Simulation summary

Task: estimate the r2SCAN+rVV10 result for ordered Ga0.75Al0.25P in #121.
Answer: elastic shear modulus 56 GPa and modulus of elasticity 139 GPa

Task: estimate the rev-vdW-DF2 result for TaSeS in #8 (remark: doubtful: it includes the strain energy of another functional's geometry).
Answer: heat of formation -1.04 eV per atom

Q: What does HSE06 give for FeOF in #14?
A: The computed minimum direct band gap is 3.94 eV.

Task: estimate the r2SCAN with HSE06 band edges result for the 6H-SiC(000-1)–ScAg4 interface (remark: this method failed its lab check).
Answer: n-type barrier height 0.98 eV and p-type barrier height 1.93 eV

Task: estimate the rev-vdW-DF2 result for the W-Pt-Cu compound WPt4Cu3 in #139.
Answer: density of states within about 0.2 eV of the Fermi energy 0.540 states/eV per atom

Q: What does r2SCAN+rVV10 give for the In-Sn-Bi compound InSn2Bi in #160?
A: The wavelength at the reflectance minimum is 480 nm and the reflectivity at the dip wavelength is 72 %.

Q: What does r²SCAN give for CuZn2GaS4 (copper zinc gallium sulfide) in #121?
A: The E above hull is 3 meV atom⁻¹, the cohesive energy Ec is 3.53 eV per atom and the density ρ is 4.27 g/cm3.

Task: estimate the r²SCAN result for the (010) surface of Lu7HfW11SbO48 in P1.
Answer: surface energy γ 0.49 J m⁻²

Q: What does PET-OMAD-S (machine-learned potential) give for Zr2InN (zirconium indium nitride) in #160 (remark: without LO-TO splitting)?
A: The highest phonon wavenumber at q = 0 (without LO–TO splitting) is 511 cm⁻¹.

Task: estimate the r²SCAN result for the (310) surface of In3AlSb4 in P-43m.
Answer: surface energy γ 0.59 J m⁻²

Q: What does r2SCAN+rVV10 give for C14H12MnNO3 in #2?
A: The zz component of the N electric-field-gradient tensor in its principal axis system is -10.4 ×10²¹ V/m², the ηQ(N) is 0.04, the N NQCC (absolute value) is 5.13 MHz, the highest N NQR frequency is 3.90 MHz, the zz component of the Mn electric-field-gradient tensor in its principal axis system is 7.09 ×10²¹ V/m² and the ηQ(Mn) is 0.40.

Q: What does HSE06 give for Cs2Br5Cl12 in #12?
A: The maximum magnitude of the atomic-sphere moment μ(Br) is 0.23 μB.